Compound & Symmetry & Theory & Result \\
\hline
As2Se5 & Cc & r²SCAN+rVV10 & magnetic moment 0.00 μB/formula unit \\
Tl3Pu3TiS8 & R-3m & r²SCAN+rVV10 & total spin moment per formula unit 0.00 μB \\
ζ-Ta$_4$C$_3$ & R-3m & r2SCAN & total spin moment 0.00 μB/formula unit \\
Ta$_2$O$_5$ (tantalum(V) oxide) & Pmmn & HSE06 & net magnetic moment 0.00 μB/formula unit \\
BaSrMgAg & Amm2 & r2SCAN & magnetic moment per formula unit 0.15 μB \\
V$_5$RuFe$_4$ & P4/mmm & PBEsol & total magnetic moment 3.46 μB/formula unit \\
NiSnS & Pca2$_1$ & r2SCAN & total magnetic moment per formula unit 0.00 μB \\
CdAl$_4$As$_4$S & R3m & r2SCAN & net moment m per formula unit 0.00 Bohr magnetons \\
Eu$_2$Mg(BO$_3$)$_2$ & C2/m & r2SCAN & net moment 14.00 μB/formula unit \\
MgSc$_2$Hf$_2$TiN$_6$ & C2/m & r2SCAN & total spin moment 0.00 μB per formula unit \\
Na$_9$Al$_3$Sb$_2$As$_4$ & Ibam & r²SCAN+rVV10 & magnetic moment 0.00 μB per formula unit \\
BaCeTi2O6 & P4/mmm & PBE & magnetic moment per formula unit 1.11 μB \\